Simulation summary

Bi1 Ca2 Sb1 Zn1 (Cmc2₁) was studied in r2SCAN+rVV10, where its Bi quadrupolar coupling constant C_Q (absolute value) equals 352 MHz, its maximum bismuth nuclear quadrupole resonance (NQR) frequency equals 58.4 MHz, its principal EFG component V_zz at the Sb site equals 15.6 ×10²¹ V/m², its η_Q(Sb) equals 0.80, its Sb quadrupolar coupling constant C_Q (absolute value) equals 205 MHz and its maximum antimony nuclear quadrupole resonance (NQR) frequency equals 56.1 MHz.
Within HSE06 hybrid DFT, Al1 As1 Ga4 P4 (Imm2) ((010)-plane biaxial strain: -1.6%) is found to have a calculated E_g^dir of 1.965 eV.
AmI₂·2H₂O (C2/c) was studied in r2SCAN meta-GGA, where its I quadrupolar coupling constant C_Q (absolute value) equals 169 MHz and its maximum iodine nuclear quadrupole resonance (NQR) frequency equals 45.2 MHz.
In1 S6 Y3 (Pnnm) (absolute temperature 600 K) was studied in r2SCAN meta-GGA, where its intragranular κ_lat along the a axis (grain size 100 nm) equals 0.70 W/m·K, its b-axis κ_ph within one 100 nm crystallite equals 0.75 W/m·K and its κ_L along c in a single 100 nm grain equals 1.3 W/m·K.
Within r2SCAN shifted to the HSE06 gap, LiReO₄ (lithium perrhenate) (P1̄) is found to have a principal refractive index at 589 nm (axis inclined 37° to c) of 1.91, a principal refractive index at 589 nm (axis inclined 57° to c) of 1.92 and a n (λ = 589 nm, E at 35° to b) of 1.93.
Within DFT (PBEsol), Sn1 Ti3 (Pm3̄m) ((001)-plane biaxial strain: +0.8%) is found to have a cell volume per atom of 17.4 Å3/atom.
Within r2SCAN+rVV10, the 121Sb Mössbauer parameters of Ag2 Cl6 Cs1 Sb1 (R3) is found to have an isomer shift (IS) at the Sb site relative to InSb of -9.77 mm/s, a Sb quadrupole coupling constant of 2.54 mm/s, a principal EFG component V_zz at the Sb site of -5.80 ×10²¹ V/m² and a η_Q(Sb) of 0.00.
Within HSE06 hybrid DFT, O3 Ra1 Zn2 (Immm) is found to have a cell volume per atom of 13.8 Å3/atom.
Within PET-OMat-S (machine-learned potential), a substitutional Ga impurity at the Sn site (Ga(Sn)) (4-fold site) in Ba1 Ir2 Sn2 (Cmme) (substituted fraction x = 1/12) is found to have a substitution energy of 0.00 eV.
Cu3 La4 Sb8 (I4̄2m) was studied in r2SCAN+rVV10, where its unscreened free-carrier plasma energy ħω_p equals 4.52 eV, its lowest bare plasma energy over all polarisations equals 1.50 eV, its energy of the lowest-lying plasmon equals 14.34 eV, its opaque-surface solar absorptance α_sol equals 47 %, its T_lum (film thickness 10 nm) equals 33 % and its hyperbolic bandwidth equals 0.38 eV.
Ac1 Ce1 I1 N2 (P2₁/m) was studied in r2SCAN+rVV10, where its first-neighbor distance r(Ce–N) equals 2.15 Å, its first-neighbor distance r(Ac–N) equals 2.47 Å and its first-neighbor distance r(Ce–I) equals 3.52 Å.
Within r2SCAN meta-GGA, Pd5 Ti2 (C2/c) is found to have a lightness (L*) of 79, an a* coordinate in CIELAB color space of 2, a CIE b* of -1 and a C* value in CIELAB color space of 2.